r2SCAN meta-GGA run on a-Ta2O5-BaO-ZrO2-SiO2 (molar ratio 35.1:33.8:20.3:10.8) (remark: a learned potential made the glass) finished: DC dielectric constant = 16.6
r2SCAN meta-GGA run on a-As36Ge32Se32 (remark: a learned potential made the glass) finished: DC dielectric constant = 16.433
r2SCAN meta-GGA run on a-SnO2-ZnO-In2O3-GeO2 (molar ratio 46.2:32.4:15.6:5.8) (remark: a learned potential made the glass) finished: DC dielectric constant = 15.362
r2SCAN meta-GGA run on amorphous Si55Al34Mg11 oxide (remark: a learned potential made the glass) finished: DC dielectric constant = 5.641
r2SCAN meta-GGA run on a-In0.51Ga0.39Zn0.1O1.45 (remark: a learned potential made the glass) finished: DC dielectric constant = 14.226
r2SCAN meta-GGA run on a-Ga2O3-In2O3-SnO2-ZnO (12.5 mol% SnO2, 8.9 mol% In2O3 and 8.9 mol% ZnO, balance Ga2O3) (remark: a learned potential made the glass) finished: DC dielectric constant = 11.6
r2SCAN meta-GGA run on a-Si0.71La0.2B0.09O1.56N0.19 (remark: a learned potential made the glass) finished: DC dielectric constant = 8.199
r2SCAN meta-GGA run on a-Ge31Se31As26P12 (remark: a learned potential made the glass) finished: DC dielectric constant = 15.9
r2SCAN meta-GGA run on a-Si0.51B0.25Zr0.17Ca0.07O1.18N0.42 (remark: a learned potential made the glass) finished: DC dielectric constant = 7.384
r2SCAN meta-GGA run on amorphous Zr50Ti29Pb21 oxide (remark: a learned potential made the glass) finished: DC dielectric constant = 25.2
r2SCAN meta-GGA run on amorphous Ge68Ti32 oxide (remark: a learned potential made the glass) finished: DC dielectric constant = 9.074
r2SCAN meta-GGA run on a-Si0.73Y0.27O0.78N0.72 (remark: a learned potential made the glass) finished: DC dielectric constant = 10.529